Simulation summary

r2SCAN+rVV10 run on marcasite-type FeP2 (Pnnm) finished: net moment = 0.00 μB/formula unit
r²SCAN run on gallium selenide Ga2Se3 (P61) finished: total spin moment = 0.00 μB/formula unit
LDA run on La7Hf (Fm-3m) finished: total magnetic moment = 0.00 μB per formula unit
optB88-vdW run on CrAgSeTe (R3m) (remark: another spin order may be lower) finished: net magnetic moment = 3.00 μB per formula unit
r2SCAN+rVV10 run on Pd-Pb-Bi compound Pd3Pb3Bi4 (Cmcm) finished: total spin moment = 0.00 μB/formula unit
r²SCAN run on sodium cerium neptunium nitride Na3CeNp2N6 (C2/m) finished: magnetic moment = 0.00 μB/formula unit
LDA run on Ca-Mn-Pb compound CaMnPb (P4/nmm) (remark: not the ground state) finished: magnetic moment per formula unit = 4.01 μB
r2SCAN0 run on RbAg7Bi8F32 (P4/mmm) finished: net moment = 0.00 μB/formula unit
AM05 run on Pt-Co-Ga compound Pt4Co4Ga (I4/mmm) finished: total magnetic moment per formula unit = 7.88 Bohr magnetons
HSE06 run on VCs2Cl5Br (I4mm) (remark: another spin order may be lower) finished: magnetic moment = 1.00 μB/formula unit
PBE+U run on FeSr2Sb2O6 (I4/mmm) finished: total spin moment = 0.00 μB per formula unit
r²SCAN run on LiNi4O8 (Cm) finished: net magnetic moment = 0.00 μB per formula unit
PBEsol+SOC run on iron cobalt silicide Fe2Co3Si (P-3m1) finished: total magnetic moment per formula unit = 9.79 Bohr magnetons
r2SCAN+rVV10 run on cesium calcium antimonide CsCaSb (P4/nmm) finished: total magnetic moment = 0.00 μB/formula unit
r²SCAN run on CaPtH6 (R-3m) finished: total magnetic moment per formula unit = 0.00 μB
r²SCAN run on gadolinium lutetium iron oxide Gd2LuFeO6 (P21/c) finished: magnetic moment = 0.00 μB per formula unit